## monoclinic MnIn<sub>2</sub>I<sub>4</sub> in P2<sub>1</sub>/m, no. 11
r2SCAN+U+rVV10 results
E above hull: 55 meV/atom
volumetric mass density: 4.78 g/cm^3
heat of formation with spin-orbit effects included: -0.589 eV atom⁻¹

## tetragonal Hf<sub>3</sub>Te<sub>2</sub> in I4/mmm, no. 139
DFT-r2SCAN results
energy of the highest-frequency phonon mode: 22 meV

## orthorhombic Sr<sub>2</sub>GaSnSe<sub>5</sub> in Cmc2<sub>1</sub>, no. 36
r2SCAN+rVV10 results
average net Bader charge per Sr atom: 1.52 e
average net Bader charge per Ga atom: 1.04 e
average net Bader charge per Sn atom: 1.12 e
average net Bader charge per Se atom: -1.04 e

## Heusler Ni2NbGa in Fm-3m
DFT-HSE06 results
ΔH<sub>f</sub>: -0.39 eV atom⁻¹